DFT results

Q: What does r2SCAN and HSE06 give for monoclinic BaCu2Te2O6Cl2 (P2_1) (remark: signs depend on the cell's orientation)?
A: The piezoelectric stress coefficient (e34) is 0.00 C/m² and the piezoelectric stress coefficient (e36) is -0.10 C/m².

Task: estimate the DFT (r2SCAN) result for monoclinic GaSi3C3N (Pm) (remark: signs depend on the cell's orientation).
Answer: piezoelectric stress coefficient (e31) -0.06 C/m², piezoelectric stress coefficient (e32) 0.05 C/m², piezoelectric stress coefficient (e33) -0.24 C/m² and piezoelectric stress coefficient (e35) -0.11 C/m²

Task: estimate the r2SCAN+U and HSE06 result for monoclinic V2FeSe4 (Cm) (remark: signs depend on the cell's orientation).
Answer: piezoelectric stress coefficient (e11) -0.35 C/m², piezoelectric stress coefficient (e12) -0.10 C/m², piezoelectric stress coefficient (e13) -0.09 C/m², piezoelectric stress coefficient (e14) 0.14 C/m², piezoelectric stress coefficient (e15) -0.28 C/m² and piezoelectric stress coefficient (e16) -0.34 C/m²

Q: What does DFT (r2SCAN) give for orthorhombic Ti3Ba4O10 (Fmm2) (remark: signs depend on the cell's orientation)?
A: The piezoelectric stress coefficient (e15) is -3.75 C/m², the piezoelectric stress coefficient (e24) is -0.28 C/m², the piezoelectric stress coefficient (e31) is -2.43 C/m², the piezoelectric stress coefficient (e32) is -0.38 C/m² and the piezoelectric stress coefficient (e33) is -3.61 C/m².

Task: estimate the r2SCAN+U and HSE06 result for rhombohedral ScNi2AsO6 (R3) (remark: signs depend on the cell's orientation).
Answer: piezoelectric stress coefficient (e11) -0.29 C/m², piezoelectric stress coefficient (e14) 0.02 C/m², piezoelectric stress coefficient (e15) 0.65 C/m², piezoelectric stress coefficient (e22) 0.29 C/m², piezoelectric stress coefficient (e31) 0.30 C/m² and piezoelectric stress coefficient (e33) 0.43 C/m²

Task: estimate the DFT (r2SCAN) result for rhombohedral VCu3Te3S (R3m) (remark: signs depend on the cell's orientation).
Answer: piezoelectric stress coefficient (e15) 0.12 C/m², piezoelectric stress coefficient (e22) 0.06 C/m², piezoelectric stress coefficient (e31) 0.06 C/m² and piezoelectric stress coefficient (e33) -0.21 C/m²

Q: What does DFT (r2SCAN) give for Li2ZnSnSe4 (Pc) (remark: signs depend on the cell's orientation)?
A: The piezoelectric stress coefficient (e31) is -0.02 C/m², the piezoelectric stress coefficient (e32) is 0.02 C/m², the piezoelectric stress coefficient (e33) is 0.01 C/m² and the piezoelectric stress coefficient (e35) is 0.08 C/m².

Q: What does DFT (r2SCAN) give for trigonal BaSbAsO6 (P312) (remark: signs depend on the cell's orientation)?
A: The piezoelectric stress coefficient (e14) is -0.07 C/m² and the piezoelectric stress coefficient (e22) is 0.25 C/m².

Task: estimate the r2SCAN+U and HSE06 result for monoclinic Ni2VO7P (Cm) (remark: signs depend on the cell's orientation).
Answer: piezoelectric stress coefficient (e31) -0.17 C/m², piezoelectric stress coefficient (e32) -0.12 C/m², piezoelectric stress coefficient (e33) 0.41 C/m² and piezoelectric stress coefficient (e35) 0.09 C/m²

Task: estimate the r2SCAN+rVV10 and r2SCAN result for tetragonal In5AgSe4S4 (P-42m) (remark: signs depend on the cell's orientation).
Answer: piezoelectric stress coefficient (e14) 0.26 C/m² and piezoelectric stress coefficient (e36) 0.30 C/m²

Task: estimate the DFT (r2SCAN) result for hexagonal CaP (P-6m2) (remark: signs depend on the cell's orientation).
Answer: piezoelectric stress coefficient (e22) -0.27 C/m²

Q: What does DFT (r2SCAN) give for orthorhombic Ge2ON2 (Cmc2_1) (remark: signs depend on the cell's orientation)?
A: The piezoelectric stress coefficient (e15) is 0.27 C/m², the piezoelectric stress coefficient (e24) is 0.10 C/m², the piezoelectric stress coefficient (e31) is 0.08 C/m², the piezoelectric stress coefficient (e32) is -0.13 C/m² and the piezoelectric stress coefficient (e33) is -0.33 C/m².